Computed values

C16H32N8O4PtS4 (P-1, triclinic) / r2SCAN+rVV10 shifted to the HSE06 gap / threshold energy for direct absorption of 1 per micrometer: 3.59 eV / theoretical onset energy in excess of the band gap E_g: 0.00 eV / threshold energy for direct absorption of 10 per micrometer: 4.79 eV / coefficient of direct absorption for 589 nm light: 0.00 per μm / η_max of an ideal 0.5 μm thick solar cell (direct transitions only): 0.3 %
NaYGeCl6 (P-31c, trigonal) / r2SCAN+rVV10 shifted to the HSE06 gap / threshold energy for direct absorption of 1 per micrometer: 5.27 eV / theoretical onset energy in excess of the band gap E_g: 0.07 eV / threshold energy for direct absorption of 10 per micrometer: 5.27 eV / coefficient of direct absorption for 589 nm light: 0.00 per μm / η_max of an ideal 0.5 μm thick solar cell (direct transitions only): 0.0 %
NaCaAlF6 (P321) / r2SCAN shifted to the HSE06 gap / threshold energy for direct absorption of 1 per micrometer: 9.85 eV / theoretical onset energy in excess of the band gap E_g: 0.27 eV / threshold energy for direct absorption of 10 per micrometer: 10.32 eV / coefficient of direct absorption for 589 nm light: 0.00 per μm / η_max of an ideal 0.5 μm thick solar cell (direct transitions only): 0.0 %
K(H2S)(SH) (Cmc21, orthorhombic) / r2SCAN+rVV10 shifted to the HSE06 gap / threshold energy for direct absorption of 1 per micrometer: 4.89 eV / theoretical onset energy in excess of the band gap E_g: 0.12 eV / threshold energy for direct absorption of 10 per micrometer: 5.01 eV / coefficient of direct absorption for 589 nm light: 0.00 per μm / η_max of an ideal 0.5 μm thick solar cell (direct transitions only): 0.0 %